DFT results

* MnPS3 [C2/m]: DFT (PBE) (remark: not the ground state) total spin moment per formula unit 4.95 μB
* K2Ga2As2O7 [R-3m]: r2SCAN+rVV10 total moment μ_tot 0.00 μB per formula unit
* double perovskite Cs2NaFeCl6 [Fm-3m]: HSEsol (remark: in its own antiferromagnetic order) total spin moment 0.00 μB/formula unit
* InGaBr3 [P2_1/c]: r2SCAN+rVV10 net moment m per formula unit 0.00 μB
* Co4Mn4Si7PN16 [P1]: DFT (r2SCAN) total magnetic moment per formula unit 9.00 μB
* Cr2Ti6N8Te [Cmmm]: DFT (r2SCAN) net magnetic moment 0.00 μB/formula unit
* Mg15Sn16GeBP31 [P1]: r2SCANh net magnetic moment 0.00 μB per formula unit
* Sn6SiO8 [P21]: DFT (r2SCAN) total spin moment 0.00 μB per formula unit
* KLiNpCl5 [C2/c]: r2SCAN+rVV10 net magnetic moment 4.0 μB/formula unit
* Cu2In9O2N6 [I-4m2]: DFT (r2SCAN) net moment 0.00 μB/formula unit
* Sc3AlSi2 [Cmcm]: DFT (r2SCAN) net magnetic moment 0.00 μB per formula unit
* FeCoPdNi [Pmmm]: vdW-DF-cx (remark: another spin order may be lower) total spin moment 5.53 μB per formula unit
* Sc2Os5B4 [Pbam]: DFT (r2SCAN) net magnetic moment 0.00 μB/formula unit
* HfP2Se7 [C2]: r2SCAN+rVV10 net moment 0.00 μB/formula unit
* Mn2AlZn [P4/mmm]: DFT (PBEsol) (remark: other calculations of this phase find no net moment) magnetic moment 5.09 μB per formula unit
* CeN [Fm-3m]: DFT (r2SCAN) net magnetic moment 0.69 μB/formula unit
* VMoN2 [P4/mmm]: AM05 (remark: doubtful) total spin moment per formula unit 0.00 μB
* NiAgCu2 [R-3m]: DFT (PBE) total magnetic moment 0.14 μB per formula unit
* Ni5Au [Cmmm]: DFT (r2SCAN) total magnetic moment 3.70 μB per formula unit
* GdNi4In [F-43m]: DFT (r2SCAN) (remark: the magnetic order is undecided) total moment μ_tot 6.74 μB per formula unit
* In2GeS4 [C2/m]: DFT (r2SCAN) total magnetic moment per formula unit 0.00 μB
* CoNi2In [I-4m2]: DFT-LDA (remark: another spin order may be lower) total magnetic moment 1.81 μB/formula unit
* VSe2 [P-3m1]: DFT (PBE) magnetic moment 0.59 μB per formula unit
* Cd2SbSe2I3 [R3m]: DFT (r2SCAN) net moment m per formula unit 0.00 μB
* TaNi9As2 [P4/mmm]: DFT (r2SCAN) total spin moment 1.9 μB per formula unit
* BaFeMn2O6 [C2/m]: PBE+U (remark: another spin order may be lower) magnetic moment per formula unit 12.0 μB
* InPF6 [Pa-3]: r2SCAN+rVV10 net moment 0.00 μB/formula unit
* Hg3OCl [I213]: r2SCAN+rVV10 net moment m per formula unit 0.00 μB
* Sc2Hf4ZrNbN8 [P4/mmm]: DFT (r2SCAN) magnetic moment 0.00 μB per formula unit
* Co2IrZn [P4/mmm]: PBEsol+SOC (remark: another spin order may be lower) net moment 3.85 μB/formula unit
* CsCu2CrSe4 [Ama2]: DFT (r2SCAN) total spin moment per formula unit 1.00 μB
* Pd37Se6 [Amm2]: r2SCAN+rVV10 (remark: the magnetic order is undecided) net magnetic moment 7.81 μB/formula unit